Calculated properties

Crystal	Space group	Case	Method	Mean lattice thermal conductivity at 300 K by the Boltzmann equation in a learned potential [W/(m K)]	Lattice thermal conductivity in its best direction at 300 K by the Boltzmann equation in a learned potential [W/(m K)]	Lattice thermal conductivity in its worst direction at 300 K by the Boltzmann equation in a learned potential [W/(m K)]	Ratio of the best direction's lattice thermal conductivity to the worst's at 300 K by the Boltzmann equation in a learned potential	Mean lattice thermal conductivity with one isotope of each element at 300 K by the Boltzmann equation in a learned potential [W/(m K)]	Mean width of the phonons, as a share of their frequency, at 300 K by the Boltzmann equation in a learned potential [%]
Be3TeSe2	Imm2	temperature: 300, grain: 20	Boltzmann equation in PET-MAD, on a structure that the potential relaxed and DFT didn't	44.52	54.46	37.46	1.45	70.00	0.30
Fe$_2$Ga$_5$Al	P2$_1$, #4	temperature: 300	Boltzmann equation in PET-MAD, on a structure that the potential relaxed and DFT didn't	4.02	4.18	3.78	1.11	4.05	1.32
MgAl$_4$As$_4$Se	I-4, #82	temperature: 300	Boltzmann equation in PET-MAD, on a structure that the potential relaxed and DFT didn't	26.41	26.79	25.64	1.04	26.79	0.62
BeB2C2	Pmmn	temperature: 300	Boltzmann equation in PET-MAD, on a structure that the potential relaxed and DFT didn't	139.24	196.77	48.45	4.06	148.20	0.41